Calculated properties

Crystal, Symmetry, Functional, Result
Rh4IrGa5, P4/mmm, r2SCAN, states at the Fermi level per eV per atom of its element (Rh 4d) 0.42; states at the Fermi level per eV per atom of its element (Ir 5d) 0.33; states at the Fermi level per eV per atom of its element (Ga 4s) 0.056; states at the Fermi level per eV per atom of its element (Ga 4p) 0.14
cubic MnAuZn2, Fm-3m, r2SCAN, states at the Fermi level per eV per atom of its element (Mn 3d) 0.41; states at the Fermi level per eV per atom of its element (Au 5d) 0.078; states at the Fermi level per eV per atom of its element (Zn 3d) 0.005
Sc3TaRu4, I4/mmm, r2SCAN, states at the Fermi level per eV per atom of its element (Sc 3d) 0.29; states at the Fermi level per eV per atom of its element (Ta 5d) 0.42; states at the Fermi level per eV per atom of its element (Ru 4d) 0.27
Pu2Br5, P21/m, r2SCAN+rVV10, states at the Fermi level per eV per atom of its element (Pu 6d) 0.091; states at the Fermi level per eV per atom of its element (Pu 5f) 2.81; states at the Fermi level per eV per atom of its element (Br 4p) 0.033
monoclinic Sn6As2Se3S, C2/m, r2SCAN+rVV10, states at the Fermi level per eV per atom of its element (Sn 5s) 0.18; states at the Fermi level per eV per atom of its element (Sn 5p) 0.19; states at the Fermi level per eV per atom of its element (As 4s) 0.024; states at the Fermi level per eV per atom of its element (As 4p) 0.48; states at the Fermi level per eV per atom of its element (Se 4p) 0.34; states at the Fermi level per eV per atom of its element (S 3p) 0.15
MgGa5, Cm, r2SCAN, states at the Fermi level per eV per atom of its element (Ga 4s) 0.10; states at the Fermi level per eV per atom of its element (Ga 4p) 0.29
tetragonal Ag2Ga2Bi, P4/mbm, r2SCAN, states at the Fermi level per eV per atom of its element (Ag 4d) 0.059; states at the Fermi level per eV per atom of its element (Ga 4s) 0.13; states at the Fermi level per eV per atom of its element (Ga 4p) 0.34; states at the Fermi level per eV per atom of its element (Bi 6s) 0.055; states at the Fermi level per eV per atom of its element (Bi 6p) 0.47
rhombohedral La8IrPt3Te4, R-3m, r2SCAN+rVV10, states at the Fermi level per eV per atom of its element (La 5d) 0.71; states at the Fermi level per eV per atom of its element (La 4f) 0.080; states at the Fermi level per eV per atom of its element (Ir 5d) 0.085; states at the Fermi level per eV per atom of its element (Pt 5d) 0.050; states at the Fermi level per eV per atom of its element (Te 5s) 0.009; states at the Fermi level per eV per atom of its element (Te 5p) 0.17
tetragonal ScZr2Pt9, P4/mmm, r2SCAN, states at the Fermi level per eV per atom of its element (Sc 3d) 0.049; states at the Fermi level per eV per atom of its element (Zr 4d) 0.079; states at the Fermi level per eV per atom of its element (Pt 5d) 0.34
hexagonal Nb2Fe3Sn, P6_3/mmc, r2SCAN, states at the Fermi level per eV per atom of its element (Nb 4d) 0.94; states at the Fermi level per eV per atom of its element (Fe 3d) 0.50; states at the Fermi level per eV per atom of its element (Sn 5s) 0.012; states at the Fermi level per eV per atom of its element (Sn 5p) 0.13
rhombohedral Sn4Sb3, R-3m, r2SCAN+rVV10, states at the Fermi level per eV per atom of its element (Sn 5s) 0.086; states at the Fermi level per eV per atom of its element (Sn 5p) 0.19; states at the Fermi level per eV per atom of its element (Sb 5s) 0.022; states at the Fermi level per eV per atom of its element (Sb 5p) 0.30
Nb2CS2, R-3m, r2SCAN+rVV10, states at the Fermi level per eV per atom of its element (Nb 4d) 0.41; states at the Fermi level per eV per atom of its element (C 2p) 0.14; states at the Fermi level per eV per atom of its element (S 3p) 0.27